ScHfAu2Ga2 in P-6m2
functional: r2SCAN meta-GGA
cohesive energy per atom: 4.49 eV per atom
DOS at EF: 0.49 per eV per atom
Sommerfeld constant without mass enhancement: 6.96 mJ/(mol K²)
mass density: 11.55 g cm⁻³
formation energy per atom including spin-orbit coupling: -0.705 eV per atom

amorphous Hf60Y16Zr16Mg8 oxide
functional: r²SCAN+rVV10
remark: a learned potential made the glass
phonon entropy at 300 K: 2.42 k_B per atom
zero-point energy: 66.5 meV per atom

Sr3FeN3 in P63/m
functional: r2SCAN meta-GGA
phonon entropy Sph(50 K): 16.8 J/(mol K)
phonon entropy Sph(100 K): 58.1 J/(mol K)
phonon entropy Sph(200 K): 132.3 J/(mol K)
phonon entropy Sph(298 K): 187.6 J/(mol K)
phonon entropy Sph(600 K): 298.2 J/(mol K)
phonon entropy Sph(1000 K): 384.3 J/(mol K)

rhombohedral Zn8RhCa3 in R3m, rhombohedral
functional: r2SCAN meta-GGA
hull distance: 101 meV per atom
cohesive energy per atom: 2.21 eV per atom
DOS at EF: 0.41 per eV per atom
Sommerfeld constant without mass enhancement: 11.6 mJ/(mol K²)
mass density: 5.91 g cm⁻³

orthorhombic SrSb2 in Pnma, orthorhombic
functional: r²SCAN+rVV10
hull distance: 0.0 meV per atom
cohesive energy per atom: 3.33 eV per atom
DOS at EF: 0.13 per eV per atom
Sommerfeld constant without mass enhancement: 0.93 mJ/(mol K²)
mass density: 5.73 g cm⁻³
formation energy per atom including spin-orbit coupling: -0.816 eV per atom

YNbGe in I4/mmm
functional: r2SCAN meta-GGA
hull distance: 31 meV per atom
cohesive energy per atom: 5.53 eV per atom
DOS at EF: 0.57 per eV per atom
Sommerfeld constant without mass enhancement: 4.05 mJ/(mol K²)
mass density: 6.67 g cm⁻³

rhombohedral PtPd2Mg4 in R-3m, rhombohedral
functional: r2SCAN meta-GGA
hull distance: 80 meV per atom
cohesive energy per atom: 3.61 eV per atom
DOS at EF: 0.37 per eV per atom
Sommerfeld constant without mass enhancement: 6.09 mJ/(mol K²)
mass density: 6.81 g cm⁻³
formation energy per atom including spin-orbit coupling: -0.632 eV per atom

tetragonal CoCu2Ba2O2S2 in I4/mmm, tetragonal
functional: r2SCAN meta-GGA
isochoric heat capacity CV at T = 50 K: 70.2 J/(mol K)
isochoric heat capacity CV at T = 100 K: 135.0 J/(mol K)
isochoric heat capacity CV at T = 200 K: 189.0 J/(mol K)
isochoric heat capacity CV at T = 298 K: 206.1 J/(mol K)
isochoric heat capacity CV at T = 600 K: 219.6 J/(mol K)
isochoric heat capacity CV at T = 1000 K: 222.3 J/(mol K)

NiAs-type vanadium monosulfide (VS) in P6_3/mmc, hexagonal, under 5 GPa pressure
functional: PBEsol+DMFT
γel: 5.786 mJ/(mol K²)

AgAu6Zn2 in P-62m
functional: r2SCAN meta-GGA
hull distance: 42 meV per atom
cohesive energy per atom: 3.03 eV per atom
DOS at EF: 0.25 per eV per atom
Sommerfeld constant without mass enhancement: 5.31 mJ/(mol K²)
mass density: 15.65 g cm⁻³
formation energy per atom including spin-orbit coupling: -0.106 eV per atom

PtAl-based alloy with site fractions of 4/12 Ag on the Pt sublattice and 6/12 In on the Al sublattice
functional: r2SCAN meta-GGA
remark: it fails the test of stability
(V_compound − V_elements)/V_elements: -8.15 %
enthalpy of formation: -0.585 eV/atom
energy relative to competing phases: 0.15 eV/atom

monoclinic Mg2Ge2P3N in C2, monoclinic
functional: GGA-PBEsol
average linear thermal expansion coefficient at 300 K: 3.401 10⁻⁶/K
macroscopic Grüneisen parameter at 300 K: 0.437
heat capacity Cp at 300 K: 167.92 J/(mol K)
absolute entropy at 298.15 K: 191.52 J/(mol K)

orthorhombic Cd2Co in Fddd, orthorhombic
functional: PBEsol+DMFT
γel: 34.68 mJ/(mol K²)

ZrTiAs in I4/mmm
functional: PBEsol+DMFT
γel: 4.368 mJ/(mol K²)

MgCuAl in Amm2
functional: r2SCAN meta-GGA
hull distance: 51 meV per atom
cohesive energy per atom: 3.23 eV per atom
DOS at EF: 0.25 per eV per atom
Sommerfeld constant without mass enhancement: 1.74 mJ/(mol K²)
mass density: 4.04 g cm⁻³

monoclinic Ag2Te2S in C2/m, monoclinic
functional: r²SCAN+rVV10
hull distance: 72 meV per atom
cohesive energy per atom: 2.88 eV per atom
DOS at EF: 0.38 per eV per atom
Sommerfeld constant without mass enhancement: 4.50 mJ/(mol K²)
mass density: 6.25 g cm⁻³
formation energy per atom including spin-orbit coupling: 0.008 eV per atom